Calculated properties

Within r2SCAN, a cubic Ni4GaSi7(110) slab (space group P-43m) (nonmagnetic calculation) is found to have a surface energy σ of 1.37 J/m^2.

Within r2SCAN+rVV10, an α-tin(II) selenide(100) slab is found to have a surface energy σ of 0.27 J/m^2.

The (001) surface of YIrSi (space group Pnma) (ending in Y over Si) was studied in r2SCAN, where its surface energy σ equals 1.80 J/m^2.

Within r2SCAN, a tetragonal Ti5CuSb2(101) slab (space group I4/mcm) is found to have a surface energy σ of 1.53 J/m^2.

Within r2SCAN, an orthorhombic Rh8Zn5B4(310) slab (space group Cmmm) is found to have a surface energy σ of 1.89 J/m^2.

an orthorhombic La3BO3N2(101) slab (space group Pnma) (LaN termination above O) was studied in r2SCAN, where its surface energy σ equals 1.16 J/m^2.

an orthorhombic FeNi2Ge2As(101) slab (space group Pnma) was studied in r2SCAN, where its surface energy σ equals 1.39 J/m^2.

The (110) surface of NbCu2Au15In2 (space group C2/m) was studied in r2SCAN, where its surface energy σ equals 0.94 J/m^2.

Within r2SCAN, a tetragonal Y5Cu3(101) slab (space group P4/mmm) (a half layer of Cu termination above Cu and Y) is found to have a surface energy σ of 1.30 J/m^2.

a hexagonal YZrCu2Ga2(11-20) slab (space group P-6m2) (thickness t = 6.4 Å) was studied in PET-OMat-S (machine-learned potential), where its surface energy σ equals 1.50 J/m^2.

Within r2SCAN, the (001) surface of CuMnO3 (space group P-1) is found to have a surface energy σ of 0.68 J/m^2.

The (210) surface of YThN2 (space group P4/mmm) was studied in r2SCAN, where its surface energy σ equals 1.41 J/m^2.

Within r2SCAN, an orthorhombic Ba6Ca2HgSe3O18(150) slab (space group Immm) is found to have a surface energy σ of 0.90 J/m^2.

The (10-10) surface of Pd3CuZn5 (space group P-31m) was studied in r2SCAN, where its surface energy σ equals 1.24 J/m^2.

The (910) surface of Be2GeSi5As4 (space group Cm) was studied in r2SCAN, where its surface energy σ equals 1.00 J/m^2.

Within r2SCAN, the (10-11) surface of Sc2WB6 (space group R-3m) is found to have a surface energy σ of 3.08 J/m^2.